{"compound": "NaNbS2", "space_group": "P63/mmc, hexagonal", "method": "PBE0@PBE", "theoretical minimum direct band gap [eV]": 2.585}